Simulation summary

compound; space group; system; theory; result
beta-antimony tribromide; -; gap: HSE06; the Bethe-Salpeter equation (on r2SCAN's bands); "BSE binding energy of the lowest singlet exciton 0.711 eV; splitting between the lowest singlet and the lowest bright exciton 0.000 meV; splitting between the lowest singlet and the first non-dark singlet 0.000 meV; total oscillator strength f_tot of the first bright exciton 0.19 per nm³; f_osc (first bright exciton, optimal polarization) 0.6 per nm³; energy of the lowest singlet exciton relative to the lowest triplet 536.6 meV"
CaBr2·2H2O; C2/m; -; the Bethe-Salpeter equation (on r2SCAN's bands); "BSE binding energy of the lowest singlet exciton 0.988 eV; energy of the lowest singlet exciton relative to the lowest triplet 208.6 meV; f_osc (first bright exciton, optimal polarization) 3.89 per nm³; total oscillator strength f_tot of the first bright exciton 1.30 per nm³; splitting between the lowest singlet and the first non-dark singlet 0.000 meV; splitting between the lowest singlet and the lowest bright exciton 0.000 meV"
PbFCl-type neodymium oxychloride; -; -; the Bethe-Salpeter equation (on r2SCAN's bands); "BSE binding energy of the lowest singlet exciton 0.361 eV; splitting between the lowest singlet and the first non-dark singlet 134 meV"